DFT results

crystal	symmetry	theory	energy of formation [eV/atom]
TaPt2Pd	Pmmn	r2SCAN	-0.7